{"compound": "AgSc(SeO4)2", "space_group": "C2/m", "system": "at 300 K", "method": "r²SCAN", "median velocity of phonons carrying heat along the best-conducting direction [km/s]": 1.7}
{"compound": "MoO4Pt", "space_group": "I4_1md", "system": "at the lattice parameters of MnPtO4", "method": "GGA-PBEsol", "remark": "without LO-TO splitting", "highest Γ-point phonon frequency [1/cm]": 844}
{"compound": "As4AuIr3La2", "space_group": "P-4m2", "method": "r²SCAN", "net μ_spin (SOC) [μB per formula unit]": 0.21}
{"compound": "RhRu2Y3", "space_group": "Cmmm", "method": "r²SCAN", "occupation n_4d per Y atom": 2.0, "centroid of the occupied Y 4d PDOS (EF = 0) [eV]": -1.96, "occupation n_4d per Ru atom": 7.5, "centroid of the occupied Ru 4d PDOS (EF = 0) [eV]": -1.46, "occupation n_4d per Rh atom": 8.4, "centroid of the occupied Rh 4d PDOS (EF = 0) [eV]": -2.20}
{"compound": "CsK3Sb2Zn", "space_group": "P6_3/mmc", "method": "HSE", "calculated band-gap energy [eV]": 1.68}
{"compound": "AgCl6FeK2", "space_group": "P2_1/c", "method": "r2SCAN+U+rVV10", "electron DOS effective mass [mₑ]": 3.0, "effective density of states for electrons at T = 300 K [cm^-3]": 1.3e+20, "gap to the next-higher conduction band in the same spin channel [eV]": 0.11, "effective mass of a hole (m*h) [mₑ]": 1.0, "m*_DOS,h [mₑ]": 2.0, "hole effective density of states (Nv) at 300 K [cm^-3]": 7.1e+19}
{"compound": "Au2NiY8", "space_group": "C2/m", "method": "r²SCAN", "EFG tensor eigenvalue Vzz for Ni [×10²¹ V/m²]": 2.30, "EFG asymmetry parameter η at the Ni site": 0.78, "Ni quadrupolar coupling magnitude [MHz]": 9.00, "highest zero-field quadrupole resonance frequency of the Ni nuclei [MHz]": 4.93}
{"compound": "monoclinic zinc metasilicate pyroxene", "system": "at T = 600 K", "method": "r²SCAN", "median phonon group velocity (heat-carrying modes, minimum-κ direction) [km/s]": 2.1, "median relaxation time of heat-carrying phonons along the lowest-κ direction [ps]": 2.0}
{"compound": "GeNbPd", "space_group": "P-62m", "method": "MACE-MPA-0 (machine-learned potential)", "Hill shear modulus [GPa]": 65.16, "Young's modulus (Voigt–Reuss–Hill average) [GPa]": 174.6, "elastic stiffness constant C11 [GPa]": 254.2, "elastic stiffness constant C12 [GPa]": 137.7, "elastic stiffness constant C13 [GPa]": 159.1, "elastic stiffness constant C33 [GPa]": 215.4}
{"compound": "Li3BN2 (lithium boron nitride)", "space_group": "P2_1/c", "system": "V_B center, defect formation energy minimized over growth conditions", "method": "r2SCAN with HSE06 band edges", "remark": "further charges may be stable", "defect formation energy E^f for a mid-gap Fermi level [eV]": 1.92}
{"compound": "C6H24B2CrN2", "space_group": "C2/c", "method": "r2SCAN+rVV10", "stiffness matrix element C11 [GPa]": 22.9, "stiffness matrix element C12 [GPa]": 7.0, "stiffness matrix element C13 [GPa]": 3.2, "stiffness matrix element C22 [GPa]": 21.7, "stiffness matrix element C23 [GPa]": 8.2, "stiffness matrix element C33 [GPa]": 18.5}
{"compound": "Bi2Se2S", "space_group": "Immm", "system": "electrons", "method": "r2SCAN + SOC", "remark": "The undoped crystal's own electrons and holes change the coefficient by 10 μV/K or more up to 10¹⁸ per cm³ at 300 K, up to 10¹⁹ at 600 K and up to 10²⁰ at 900 K, and the second set's often at heavier doping and lower temperature too. Those values hang on the gap, and on giving electrons and holes the same relaxation time. r2SCAN usually makes a gap too narrow. HSE06 gives these bands a gap of 0.10 eV", "peak thermoelectric power factor per relaxation time at 300 K for a thermopower magnitude of 100 μV/K or more [×10¹⁰ W/(m K² s)]": 4.3, "peak thermoelectric power factor per relaxation time at 600 K for a thermopower magnitude of 100 μV/K or more [×10¹⁰ W/(m K² s)]": 47}